Simulation summary

1. Li2NiAs2 in Cmcm: PET-OMat-S (machine-learned potential) unit-cell volume 333.3 Å³, number of formula units Z 4
2. InAl3P2As2 in Pmm2: PET-OMat-S (machine-learned potential) cell volume V (8 atoms) 187.6 Å³
3. TiRe2FeAl2 in C2/m: r2SCAN meta-GGA cell volume V 169.8 Å³, number of formula units Z 2
4. Ni9Al3C in P4/mmm: GGA-PBE volume of the unit cell 144.9 Å³, number of formula units Z 1
5. WMo2ReS8 in P-6m2: PBE+D3(BJ) unit cell volume 205.8 Å³, number of formula units Z 1
6. Cr3N in P-6m2: HISS (remark: doubtful) unit cell volume (Z = 1) 49.57 Å³, volume per atom 12.39 Å³
7. Ca8Si19O40F12 in P1: r2SCAN meta-GGA unit cell volume (79 atoms) 1091 Å³
8. AgCu3Co2Sn2 in Amm2: MACE-MPA-0 (machine-learned potential) unit cell volume (Z = 2) 233.5 Å³
9. PtAl3 in Pm-3m: GGA-PBEsol unit cell volume (Z = 1) 59.38 Å³
10. Cs2NiSb2 in I4/m: r2SCAN meta-GGA unit cell volume (40 atoms) 1994 Å³, volume per atom 49.85 Å³
11. Ca2Pd2AsP in Cm: GGA-PBEsol volume of the conventional unit cell 241.1 Å³, number of atoms in the cell 12
12. Ni3Fe3Cu2 in Cmmm: HSE06 hybrid DFT cell volume 190.7 Å³, number of atoms in the cell 16
13. CuSnF6 in R-3: PET-OMat-S (machine-learned potential) cell volume (hexagonal axes, Z = 3) 336.1 Å³
14. GaInN2 in P-4m2: GGA-PBE unit cell volume (4 atoms) 55.25 Å³
15. LiTiRhGe in F-43m: WC cell volume V 216.6 Å³, number of atoms in the cell 16
16. CuNiF6 in P2_1/c: r2SCAN+U conventional cell volume 173.1 Å³, number of formula units Z 2, volume per atom 10.82 Å³
17. TiCo2Al in P4/mmm: EAM (force field) cell volume V (4 atoms) 55.49 Å³
18. RuCoPtSi6 in Imm2: PET-OMat-S (machine-learned potential) (remark: doubtful: it relaxed to a cell whose proportions differ from the given one's by over 8%) unit cell volume 261.7 Å³, number of atoms in the cell 18, volume per atom 14.54 Å³
19. VIrCo in P6_3/mmc: DFT-LDA unit cell volume 71.31 Å³, number of formula units Z 2
20. Fe2Te in P-3m1: DFT-LDA cell volume V (Z = 2) 97.41 Å³
21. Y7TaPd40Sn8 in I4/mmm: r2SCAN meta-GGA volume of the unit cell (Z = 2) 1996 Å³, volume per atom 17.82 Å³
22. K3ZnH5 in I4/mcm: r2SCAN+rVV10 volume of the conventional unit cell (36 atoms) 603.7 Å³, volume per atom 16.77 Å³
23. YScGaN3 in Imm2: MACE-MPA-0 (machine-learned potential) conventional cell volume 145.2 Å³, number of formula units Z 2
24. PtGeAs in F-43m: DFT-LDA cell volume 215.9 Å³, number of formula units Z 4
25. Re3Fe in P63/mmc: PET-OMat-S (machine-learned potential) unit cell volume (8 atoms) 111.6 Å³
26. Sr2CaNpO6 in P2_1/c: r2SCAN+U volume of the conventional unit cell (20 atoms) 301.4 Å³, volume per atom 15.07 Å³
27. LiBa4MnWTeO12 in R3m: r2SCAN+U conventional cell volume (hexagonal axes, Z = 6) 1678 Å³
28. NbW2AlN4 in P3m1: GGA-PBEsol cell volume V 92.88 Å³, number of formula units Z 1
29. Na2HBO2 in Cmcm: r2SCAN meta-GGA conventional cell volume 271.9 Å³, number of atoms in the cell 24
30. Y3LuSb2Te2 in Cm: r2SCAN meta-GGA unit cell volume 467.6 Å³, number of atoms in the cell 16
31. VFe in P4/mmm: DFT-LDA conventional cell volume 22.21 Å³, number of atoms in the cell 2
32. ScPt2Pd in P4/mmm: BEEF-vdW unit cell volume 65.39 Å³, number of atoms in the cell 4